crystal	space group	case	functional	remark	result
triclinic Sn3PbGe4Si4	P1, #1	-	vdW-DF2	-	calculated E_g 0.00 eV
orthorhombic Pd3Pt2Cu3 intermetallic	Immm, #71	-	r2SCAN meta-GGA	-	imaginary part of the interband dielectric function at 0.5 eV 100; imaginary part of the interband dielectric function at 0.75 eV 63; imaginary part of the interband dielectric function at 1 eV 47; imaginary part of the interband dielectric function at 1.25 eV 42; imaginary part of the interband dielectric function at 1.5 eV 33; imaginary part of the interband dielectric function at 2 eV 19
rutile-type TaO2	-	-	r2SCAN meta-GGA	has imaginary modes	frequency of the most unstable phonon mode -91 1/cm
β-(AlxGa1−x)2O3 (x = 0.75)/β-(AlxGa1−x)2O3 (x = 0.375) heterostructure, pseudomorphic on β-Al0.75Ga1.25O3(−201)	-	-	a dielectric-dependent hybrid+SOC	this method failed a lab check: barrier for holes	barrier height for holes going from β-Al1.5Ga0.5O3 to β-Al0.75Ga1.25O3 -0.261 eV
triclinic manganese scandium tungsten oxide MnSc7W12O48	P1, #1	-	PBE0	-	calculated direct gap E_g^dir 4.09 eV; density ρ 4.45 g cm⁻³; E_hull (compound itself excluded from the hull) 3 meV per atom
AlHfO glass (atomic ratio Al:Hf:O = 25:12.5:62.5)	-	In_{Al}	HSE06 hybrid DFT	this method failed its lab check; a learned potential made the glass	standard deviation of the (0/-1) charge transition level above the VBM across sites 0.48 eV; standard deviation of the (-1/-2) charge transition level above the VBM across sites 0.41 eV; standard deviation of the (0/-2) charge transition level above the VBM across sites 0.39 eV
tetragonal cesium neptunium oxide Cs2NpO4	I4/mmm, #139	-	r2SCAN+U	-	largest on-site spin moment (sphere-integrated) 0.95 μ_B
trigonal potassium calcium scandium bromide KCaScBr6	P-31c, #163	-	r2SCAN+rVV10	-	principal EFG component V_zz at the K site -0.136 ×10²¹ V/m²; electric field gradient asymmetry η at the potassium nucleus 0.00; magnitude of e²qQ/h at the K site 0.198 MHz; highest-frequency K NQR line 0.099 MHz; principal EFG component V_zz at the Ca site 0.50 ×10²¹ V/m²; electric field gradient asymmetry η at the calcium nucleus 0.00